strontium cadmium tin chloride Sr₂CdSnCl₈ (space group P2/m)
functional: r2SCAN+rVV10
field gradient Vzz (Sn): 4.18 ×10²¹ V/m²
field gradient's asymmetry (Sn): 0.04

cesium rubidium iridium chloride Cs₂RbIrCl₆ (space group Fm3̄m)
functional: r2SCAN+rVV10
nearest neighbours (Ir–Cl): 2.35 Å
nearest neighbours (Rb–Cl): 3.02 Å
nearest neighbours (Cs–Cl): 3.81 Å

calcium iron tin fluoride CaFeSnF₆ (space group P4₂nm)
functional: r2SCAN+U
formation energy: -2.97 eV/atom

thorium nitride iodide (space group P4/nmm), I on the N site, growth conditions most conducive to defect formation
functional: r2SCAN+rVV10 with HSE06 band edges
formation energy with Fermi level in mid gap: 4.37 eV

C14H15ClN2O2S (space group P-1)
functional: r2SCAN+rVV10
electron density of states mass: 5.6 m_e
effective density of conduction states at 300 K: 3.3e+20 per cm³
distance to the next conduction band: 0.04 eV
hole mass: 13 m_e
hole density of states mass: 7.4 m_e
effective density of valence states at 300 K: 5e+20 per cm³

stetindite (cerium(IV) silicate), substitutional Al on the Si site
functional: DD-RSH-CAM
transition level above valence band (+1/0): 0.76 eV
transition level below conduction band (+1/0): 4.68 eV
transition level above valence band (0/-1): 1.43 eV
transition level below conduction band (0/-1): 4.00 eV

2H-silver cobalt oxide (space group P6₃/mmc), Co-site vacancy, growth conditions most conducive to defect formation
functional: r2SCAN with HSE06 band edges
formation energy with Fermi level at valence band top (charge -3): 9.39 eV

magnesium cadmium sulfide MgCd₂S₃ (space group Imm2), S interstitial, growth conditions most conducive to defect formation
functional: r2SCAN with HSE06 band edges
formation energy with Fermi level at valence band top (charge +3): 1.17 eV
formation energy with Fermi level at valence band top (charge +2): 0.98 eV
formation energy with Fermi level at valence band top (charge +1): 0.87 eV
formation energy with Fermi level at valence band top (charge 0): 1.53 eV
formation energy with Fermi level at valence band top (charge -1): 4.79 eV
formation energy with Fermi level at valence band top (charge -2): 7.46 eV

iron scandium fluoride FeScF₆ (space group R3̄), absolute temperature 300 K
functional: r2SCAN+U
lattice thermal conductivity (a): 4.0 W/(m K)
lattice thermal conductivity (b): 4.0 W/(m K)
lattice thermal conductivity (c): 5.5 W/(m K)

strontium zinc aluminum sulfide SrZnAl₂S₅ (space group Pna2₁)
functional: DFT (r2SCAN)
volume: 24.6 Å³/atom

SrYNi₁₀ intermetallic (space group Pmmm)
functional: DFT (r2SCAN)
field gradient Vzz (Sr): 4.95 ×10²¹ V/m²
field gradient's asymmetry (Sr): 0.04
quadrupole coupling size (Sr): 36.5 MHz
highest NQR line (Sr): 6.08 MHz
field gradient Vzz (Y): 6.61 ×10²¹ V/m²
field gradient's asymmetry (Y): 0.07

GaCrMoTe4 (space group R3m)
functional: r2SCAN+rVV10
volume: 26.0 Å³/atom

YCuPH (space group P4/nmm)
functional: DFT (r2SCAN)
sunlight absorbed by an opaque piece: 56 %
daylight through a 10 nm film: 29 %
width of hyperbolic range: 0.00 eV
mean interband ε2 from 800 to 2500 nm: 8.6

CaK2Se2 (space group P-3m1), -0.8% biaxial strain in the (10-10) plane
functional: GLLB-SC
calculated band gap: 4.79 eV

barium palladium oxide Ba₂PdO₃ (space group Immm)
functional: hybrid DFT (HSE06)
calculated band gap: 1.68 eV

ZrNb₃Mn₈ intermetallic (space group Cm)
functional: DFT (r2SCAN)
shear modulus: 89.5 GPa
Young's modulus: 206 GPa
Poisson ratio: 0.15
density: 7.39 g/cm³
hydrostatic bulk modulus: 98.1 GPa
universal anisotropy index: 0.06

ZnMn₃O(PO₄)₃ (space group P2₁/m)
functional: r2SCAN+U
other spins edge below the valence band top: 0.51 eV
other spins edge above the conduction band bottom: 0.37 eV

Ag₅BS₄ (space group Pmmn)
functional: DFT (r2SCAN)
states at the Fermi level per eV per atom of its element (Ag 4d): 0.006
states at the Fermi level per eV per atom of its element (B 2p): 0.00
states at the Fermi level per eV per atom of its element (S 3p): 0.021

Ca₂Pd₂Cd intermetallic (space group Immm)
functional: DFT (r2SCAN)
shear modulus: 24.7 GPa
Young's modulus: 65.7 GPa
Poisson ratio: 0.33
density: 5.95 g/cm³
hydrostatic bulk modulus: 63.0 GPa
universal anisotropy index: 0.44

P63/mmc WSe2(0001) on C2/m AlWO4(20-1)
functional: r2SCAN+rVV10 with HSE06 band edges
valence offset (film less substrate): 2.11 eV
conduction offset (film less substrate): 1.19 eV

calcium bismuth vanadium oxide CaBi₆V₄O₂₀ (space group P1̄), H interstitial, growth conditions most conducive to defect formation
functional: r2SCAN with HSE06 band edges
formation energy with Fermi level in mid gap: 0.27 eV

TiNb2Te4Se2 (space group R3m)
functional: r2SCAN+rVV10
electrons per atom (filled shells, Te 5p): 4.1
band centre from the Fermi level (filled shells, Te 5p): -2.69 eV
electrons per atom (filled shells, Se 4p): 4.5
band centre from the Fermi level (filled shells, Se 4p): -2.96 eV

MgZn₄Al intermetallic (space group Immm)
functional: DFT (r2SCAN)
absorption of a small sphere in water (400 to 700 nm): 5.0 μm²/μm³
absorption of a small sphere in water (700 to 1350 nm): 1.9 μm²/μm³

indium nitride (space group F4̄3m), absolute temperature 300 K
functional: DFT (r2SCAN)
cubic forces at classical thermal displacements percent of harmonic: 17
four phonon percent of heat carrying phonons scattering: 9
tunnelling percent of conductivity: 1

CaMnOS (space group Cmc2₁)
functional: DFT (r2SCAN)
mean Bader basin volume (Ca): 12.9 Å³
mean Bader basin volume (Mn): 13.1 Å³
mean Bader basin volume (O): 16.1 Å³
mean Bader basin volume (S): 30.2 Å³

MnCo₃ intermetallic (space group Immm)
functional: DFT (r2SCAN)
nearest neighbours (Co–Co): 2.42 Å
nearest neighbours (Mn–Co): 2.46 Å

Sc₃Cu intermetallic (space group Pnma), (121) surface plane
functional: DFT (r2SCAN)
surface energy: 1.51 J/m2

Ca₂YSbO₆ (space group R3̄)
functional: hybrid DFT (HSE06)
electronic permittivity: 3.49
refractive index: 1.87
birefringence: 0.024
reflectance below the gap: 0.092
electronic polarisability: 14.5 Å³ per formula unit

Co21Ge2B6 (space group Fm-3m), (110) surface, ending in 5 Co over 2 B
functional: DFT (r2SCAN)
work function: 4.79 eV

largely disordered Au3Ir on amorphous HfO2 with 4.5 O/nm² between them
functional: DFT (r2SCAN)
remark: a learned potential made the glass; this method failed its lab check
effective work function: 6.340 eV

lithium tantalum niobium oxide Li₄Ta₃NbO₁₂ (space group R3), substitutional W on the Nb site
functional: hybrid DFT (HSE06)
transition level above valence band (+1/0): 4.04 eV
transition level below conduction band (+1/0): 1.15 eV
transition level above valence band (0/-1): 4.39 eV
transition level below conduction band (0/-1): 0.79 eV

manganese silver selenide MnAg₃Se₄ (space group I4̄2m), ferromagnetically ordered
functional: hybrid DFT (HSE06)
largest spin moment on one atom: 3.638 μB